First-principles data

r2SCAN gives cubic IrAsTe [No. 198] an elastic constant (C11) of 326 GPa, an elastic constant (C12) of 65.4 GPa and an elastic constant (C44) of 86.7 GPa.